Ca₂AsCl (space group P3m1) was studied in LDA, where its volume of the conventional unit cell equals 112.8 Å³ and its number of formula units Z equals 1.

Au₃GaBi₂ (space group P3m1) was studied in r²SCAN, where its volume of the conventional unit cell (6 atoms) equals 145.3 Å³ and its volume per atom equals 24.21 Å³.

Ga2AlAs3 (space group I-4m2) was studied in GGA-PBEsol, where its volume of the conventional unit cell (12 atoms) equals 273.3 Å³ and its volume per atom equals 22.78 Å³.

Within GGA-PBEsol, Pt₆CuSb (space group I4/mmm) is found to have a volume of the conventional unit cell (16 atoms) of 244.1 Å³.

Within PBE+D3, HCl (space group P6₃/m) is found to have a volume of the conventional unit cell (Z = 6) of 245.3 Å³.

RuB₂ (space group Pmmn) was studied in r2SCAN+D3(BJ)+SOC, where its volume of the conventional unit cell equals 53.22 Å³, its number of formula units Z equals 2 and its volume per atom equals 8.870 Å³.

Within r²SCAN, LiHfPtTl (space group F-43m) is found to have a volume of the conventional unit cell (16 atoms) of 275.8 Å³.

HfTiN (space group Cmmm) was studied in GGA-PBE, where its volume of the conventional unit cell (Z = 4) equals 167.3 Å³.

Within rev-vdW-DF2, SnSi₂C₃ (space group P3m1) is found to have a volume of the conventional unit cell of 77.29 Å³ and a number of atoms in the cell of 6.

Within r2SCAN+U, Np₂O₂Br₅ (space group C2/m) is found to have a volume of the conventional unit cell of 537.5 Å³ and a number of atoms in the cell of 18.

RbPoS₃ (space group P1̄) was studied in r2SCAN+rVV10, where its volume of the conventional unit cell (Z = 2) equals 293.8 Å³.

Pb₃SnSeTe₃ (space group P4/mmm) was studied in LDA, where its volume of the conventional unit cell (8 atoms) equals 243.4 Å³.